DFT results

wurtzite AlAs by AM05 => conventional cell volume (Z = 2) 92.04 Å³
monoclinic PdCuRbSe$_5$ (space group P2$_1$/m) by r2SCAN => volume of the unit cell (16 atoms) 414.9 Å³
Pb2Se3 (space group R-3c) by rev-vdW-DF2 => unit cell volume (hexagonal axes, 30 atoms) 936.7 Å³
AgCu8 (space group R-3) by PBEsol => volume of the conventional unit cell (hexagonal axes, Z = 3) 322.9 Å³
orthorhombic RhSm$_3$O$_7$ (space group Cmcm) by r2SCAN => unit-cell volume (44 atoms) 584.3 Å³, volume per atom 13.28 Å³
hexagonal Pd$_3$Ni$_3$Ge$_2$As (space group P-62m) by r2SCAN => cell volume 121.0 Å³, number of atoms in the cell 9, volume per atom 13.44 Å³
monoclinic ZrCa$_3$O$_5$ (space group C2/m) by r2SCAN => volume of the unit cell 1074 Å³, number of formula units Z 8
orthorhombic Cu$_3$Ba$_2$ScO$_7$ (space group Pmmm) by PBEsol => conventional cell volume 162.3 Å³, number of formula units Z 1, volume per atom 12.48 Å³